DFT results

SiC (space group Imm2) was studied in rev-vdW-DF2, where its unit-cell volume equals 153.4 Å³ and its number of formula units Z equals 6.

Within r2SCAN meta-GGA, AcMnTeO6 (space group P312, trigonal) is found to have a unit-cell volume (9 atoms) of 127.4 Å³.

Mg4Ag3Sn (space group R-3m, rhombohedral) was studied in r2SCAN meta-GGA, where its cell volume V (hexagonal axes) equals 463.9 Å³ and its number of atoms in the cell equals 24.

La3Li3Bi3Sb (space group Cc) was studied in MACE-MPA-0 (machine-learned potential), where its unit cell volume (40 atoms) equals 1068 Å³.

Within HSE06 hybrid DFT, InGaAl3Sb5 (space group R3m, rhombohedral) is found to have a volume of the unit cell (hexagonal axes) of 911.0 Å³, a number of formula units Z of 3 and a volume per atom of 30.37 Å³.

Within PET-OMAD-S (machine-learned potential), TaVN (space group P3m1, trigonal) is found to have a unit cell volume (Z = 1) of 35.22 Å³.

Sr2CdMoO6 (space group I4/m, tetragonal) was studied in r2SCAN meta-GGA, where its unit cell volume equals 271.3 Å³ and its number of formula units Z equals 2.

Within DFT-LDA, MgPb2Se3 (space group P-3m1, trigonal) is found to have a cell volume V of 149.2 Å³ and a number of formula units Z of 1.

KNa2As (space group Fm-3m) was studied in DFT (PBEsol), where its unit cell volume equals 392.8 Å³ and its number of formula units Z equals 4.

Within HSE06 hybrid DFT, AuAgIn (space group F-43m, cubic) is found to have a unit cell volume of 271.8 Å³ and a number of atoms in the cell of 12.

Within MACE-MPA-0 (machine-learned potential), rocksalt burnt lime is found to have a cell volume of 112.8 Å³ and a number of atoms in the cell of 8.

Within HSE06 hybrid DFT, CsZn4As3 (space group P4/mmm, tetragonal) is found to have a unit cell volume (8 atoms) of 189.6 Å³.

TiIrSi (space group Pnma, orthorhombic) was studied in DFT (PBEsol), where its unit cell volume equals 171.3 Å³ and its number of atoms in the cell equals 12.

ScTiN (space group P-6m2, hexagonal) was studied in r2SCAN+D3(BJ)-ATM, where its unit-cell volume equals 82.46 Å³ and its number of formula units Z equals 2.

CaFeSi2 (space group Cmcm, orthorhombic) was studied in r2SCAN meta-GGA, where its unit-cell volume equals 282.1 Å³ and its number of formula units Z equals 4.

Ca3YB24 (space group Cmmm, orthorhombic) was studied in r2SCAN meta-GGA, where its cell volume equals 560.0 Å³ and its number of formula units Z equals 2.

Within DFT (PBEsol), In2GaP3 (space group I-4m2) is found to have a conventional cell volume (Z = 2) of 282.5 Å³.

CoTiCu2 (space group Pmmm) was studied in MACE-MPA-0 (machine-learned potential), where its cell volume (4 atoms) equals 51.02 Å³.

Within SevenNet-0 (machine-learned potential), TaCrIr10 (space group C2/m, monoclinic) is found to have a unit cell volume of 351.8 Å³, a number of atoms in the cell of 24 and a volume per atom of 14.66 Å³.

Within DFT (PBEsol), Bi2ScAlO6 (space group R3, rhombohedral) is found to have a unit cell volume (hexagonal axes, 30 atoms) of 367.3 Å³.

MgAuZn2 (space group I4/mmm, tetragonal) was studied in HSE12, where its conventional cell volume (Z = 2) equals 128.0 Å³ and its volume per atom equals 16.00 Å³.

Within r2SCAN+rVV10, Tl2Ag2TeS (space group Pm, monoclinic) is found to have a unit-cell volume of 153.5 Å³ and a number of formula units Z of 1.

Co2PtPd (space group Pmmm, orthorhombic) was studied in EAM (force field), where its volume of the conventional unit cell (Z = 1) equals 51.87 Å³.

La5P4As (space group Immm, orthorhombic) was studied in DFT (PBEsol), where its volume of the conventional unit cell equals 541.3 Å³ and its number of formula units Z equals 2.